First-principles data

crystal & space group & system & theory & migration barrier for interstitial Cu along the easiest path, by HSE06 [eV] \\
\hline
Mg$_{2}$AsN$_{3}$ & Cmc2$_{1}$ & ion: Cu, by: interstitial, directions: 1 & a search for hops corrected in HSE06 (with a learned potential, which alone relaxed some or all structures) & 0.286 \\